According to r2SCAN shifted to the HSE06 gap with spin–orbit coupling, Tl2US4 (Pbam, No. 55) has a refractive index at 589 nm (along a) of 3.22, a refractive index at 589 nm (along b) of 3.50 and a refractive index at 589 nm (along c) of 3.12.
According to r2SCAN+rVV10 shifted to the HSE06 gap, C15H20N2O (Cc, No. 9) has a refractive index at 589 nm (along b) of 1.67, a refractive index at 589 nm (nearly perpendicular to the ab plane) of 1.78 and a refractive index at 589 nm (at 4° from a) of 1.85.
At the r2SCAN shifted to the HSE06 gap level, InV9S12 (R-3, No. 148) shows a refractive index at 589 nm (across c) of 3.45 and a refractive index at 589 nm (along c) of 3.80.
According to r2SCAN+rVV10 shifted to the HSE06 gap, Ca3BiSb (Pmmn) has a refractive index at 589 nm (along a) of 4.09, a refractive index at 589 nm (along b) of 4.19 and a refractive index at 589 nm (along c) of 4.31.
According to r2SCAN+rVV10 shifted to the HSE06 gap, CsHo2Ag3Te5 (Cmcm) has a refractive index at 589 nm (along a) of 3.46, a refractive index at 589 nm (along b) of 3.39 and a refractive index at 589 nm (along c) of 3.61.
At the r2SCAN+rVV10 shifted to the HSE06 gap level, C5H6N3NaO7 (P2_1/m, No. 11) shows a refractive index at 589 nm (at 30° from a) of 1.47, a refractive index at 589 nm (at 16° from c) of 2.02 and a refractive index at 589 nm (along b) of 2.06.
At the r2SCAN shifted to the HSE06 gap level, DyTa7O19 (P-6c2, No. 188) shows a refractive index at 589 nm (across c) of 2.18 and a refractive index at 589 nm (along c) of 2.25.
At the r2SCAN shifted to the HSE06 gap level, K2NiNp3O12 (C2/m, No. 12) shows a refractive index at 589 nm (along a) of 2.12, a refractive index at 589 nm (perpendicular to the ab plane) of 2.14 and a refractive index at 589 nm (along b) of 2.15.
At the r2SCAN+rVV10 shifted to the HSE06 gap level, C15H13Br4NO4 (P-1, No. 2) shows a refractive index at 589 nm (at 47° from c) of 1.64, a refractive index at 589 nm (at 11° from b) of 1.99 and a refractive index at 589 nm (at 35° from a) of 2.11.
According to r2SCAN shifted to the HSE06 gap, Sc3Am(BO3)4 (C2) has a refractive index at 589 nm (at 56° from a) of 1.75, a refractive index at 589 nm (along b) of 1.81 and a refractive index at 589 nm (at 33° from c) of 1.81.
According to r2SCAN+U shifted to the HSE06 gap, Ra3MnSn2O9 (P-3m1, No. 164) has a refractive index at 589 nm (across c) of 2.66 and a refractive index at 589 nm (along c) of 2.61.
At the r2SCAN shifted to the HSE06 gap level, RbBrF6 (R-3m) shows a refractive index at 589 nm (across c) of 1.74 and a refractive index at 589 nm (along c) of 1.75.
At the r2SCAN+rVV10 shifted to the HSE06 gap level, CsLi2OsCl8 (P-1, No. 2) shows a refractive index at 589 nm (at 30° from c) of 1.77, a refractive index at 589 nm (at 42° from a) of 2.16 and a refractive index at 589 nm (at 49° from b) of 2.62.
According to r2SCAN+rVV10 shifted to the HSE06 gap, CsSrPSe4 (P2_1/m, No. 11) has a refractive index at 589 nm (at 51° from c) of 2.24, a refractive index at 589 nm (along b) of 2.34 and a refractive index at 589 nm (at 31° from a) of 2.34.
At the r2SCAN+U shifted to the HSE06 gap level, KNaMoF6 (P-31c, No. 163) shows a refractive index at 589 nm (across c) of 1.47 and a refractive index at 589 nm (along c) of 1.46.
At the r2SCAN shifted to the HSE06 gap level, CuSb3(PO4)6 (R3) shows a refractive index at 589 nm (across c) of 1.80 and a refractive index at 589 nm (along c) of 1.79.